According to DFT-PBEsol, Ba2Bi2O5 in No. 14 has an optical absorption threshold at 10 per micron of 2.979 eV, a spectral reflectance at 589 nm of 20.86 %, a refractive index at a wavelength of 589 nm of 2.681, an extinction coefficient at 589 nm of 0.032, a refractive index at a wavelength of 193 nm of 1.824 and an extinction coefficient at 193 nm of 1.458.